At the TM level, SrY₂Al₉ in R3̄m shows a unit cell volume (hexagonal axes, 36 atoms) of 712.4 Å³.